Compound & Space group & System & Method & Remark & Result \\
\hline
antifluorite Na$_{2}$Se & - & - & revPBE+D3 & - & calculated bandgap energy 2.40 eV \\
single-layer antimony telluride on an aluminum(110) electrode & - & - & r²SCAN+rVV10 & - & unrelaxed work of adhesion 0.748 J/m²; interlayer spacing at the contact 2.52 Å; contact work function 4.11 eV \\
GdGeSbO$_{6}$ & P312, trigonal & - & r²SCAN + spin-orbit coupling & - & spin magnetisation 0.73 T \\
Fe$_{2}$IrPt$_{8}$ & C2/m, monoclinic & - & r²SCAN & - & μ$_{0M}$ 0.66 T; spin polarization ratio at the Fermi level -1 % \\
elpasolite Cs2NaBiF6 & Fm-3m & (100) surface, ending in Cs2F2 over NaBiF4, from the bulk band edges & HSE06 & - & surface ionisation energy 6.18 eV \\
Au$_{2}$AgSn$_{4}$ & R-3m, rhombohedral & on the lattice of Pt2AgSn4 & AM05 & - & calculated bandgap energy 0.00 eV \\
Ag$_{2}$SiF$_{6}$ & P-3m1, trigonal & - & r²SCAN+rVV10 & - & magnetic moment per atom 0.00 Bohr magnetons per atom \\
half-Heusler VRuSb & F-43m, cubic & - & HSE06 & - & calculated bandgap energy 1.16 eV \\
Cu$_{2}$CdSiSe$_{4}$ & Pmn2$_{1}$, orthorhombic & - & r²SCAN & - & largest linear electro-optic coefficient 2.33 pm/V; max. electro-optic FOM (n³r) 56.5 pm/V; maximum n³r/ε with ε along the applied field 5.20 pm/V \\
P63/mmc Ta2AlC(0001) on I4/mmm Tb2O2Te(102) & - & - & r²SCAN+rVV10 with HSE06 band edges & this method failed a lab check: a barrier's change between two metals on one substrate; 4f levels left out & electron injection barrier 0.502 eV; hole injection barrier 1.26 eV \\
LuCu6O8Br & Fm-3m & - & r²SCAN & - & Lu 5d orbital occupancy per atom 1.1; Lu 5d-band center vs. E$_{F}$ (occupied states) -4.73 eV; Lu 4f orbital occupancy per atom 14; Lu 4f-band center vs. E$_{F}$ (occupied states) -2.51 eV; Cu 3d orbital occupancy per atom 9.2; Cu 3d-band center vs. E$_{F}$ (occupied states) -3.00 eV \\
BaCo(SeO$_{3}$)$_{2}$ & Pnma, orthorhombic & - & r²SCAN+U & without LO-TO splitting & ω$_{max}$(Γ) 820 cm⁻¹ \\